Computed values

At the PBE level, Ti2CoBe [Fm-3m] shows a unit cell volume of 209.9 Å³ and a number of formula units Z of 4.
At the r2SCAN level, hexagonal lithium lutetium germanide (LiLuGe) [P$\bar{6}$2m] shows a volume of the unit cell (9 atoms) of 171.4 Å³.
According to r2SCAN, tetragonal intermetallic Pt$_9$AuAl$_2$ [P4/mmm] has a volume of the conventional unit cell (Z = 1) of 181.1 Å³.
According to PBE, trigonal InBP$_2$ [P3m1] has a unit cell volume (Z = 1) of 73.61 Å³ and a volume per atom of 18.40 Å³.
At the PBE+U level, rhombohedral magnesium nickel oxide (Mg$_3$Ni$_2$O$_6$) [R$\bar{3}$c] shows a volume of the unit cell (hexagonal axes) of 660.0 Å³, a number of formula units Z of 6 and a volume per atom of 10.00 Å³.
At the r2SCAN level, cubic cobalt magnesium silicide (Co$_2$MgSi) [Fm$\bar{3}$m] shows a cell volume of 179.1 Å³ and a number of atoms in the cell of 16.
At the r2SCAN+U level, cubic rubidium potassium molybdenum fluoride (Rb$_2$KMoF$_6$) [Fm$\bar{3}$m] shows a unit cell volume (40 atoms) of 750.0 Å³.
At the MEAM (force field) level, monoclinic intermetallic V$_{10}$Co [C2/m] shows a volume of the unit cell of 295.7 Å³ and a number of formula units Z of 2.